First-principles data

We ran DFT (LDA) on Sc2Ge2Se5 [P-3m1] and found that its unit cell volume (Z = 1) is 197.6 Å³.
When GeSi3 [C2/m] is calculated with DFT-r2SCAN, the unit cell volume is 331.8 Å³, the number of atoms in the cell is 16 and the volume per atom is 20.73 Å³.
When ZnPSe2S [P-1] is calculated with PBEsol+D3(BJ), the cell volume is 203.9 Å³ and the number of formula units Z is 2.
We ran WC on AgCuZn2 [P4/mmm] and found that its unit cell volume (Z = 1) is 54.82 Å³ and its volume per atom is 13.71 Å³.
When tetragonal Co3Ni2Zn [P4/mmm] is calculated with DFT-r2SCAN, the volume of the unit cell (Z = 1) is 66.00 Å³.
When hexagonal SrZnGe [P63/mmc] is calculated with r²SCAN+rVV10, the unit cell volume (Z = 2) is 144.4 Å³ and the volume per atom is 24.07 Å³.
We ran DFT-HSE06 on hexagonal Sc6CuTeSe [P-6] and found that its conventional cell volume is 188.8 Å³ and its number of formula units Z is 1.
We ran DFT-PBEsol on tetragonal Pb3Sn2Se5 [I4/mmm] and found that its unit cell volume (20 atoms) is 550.7 Å³.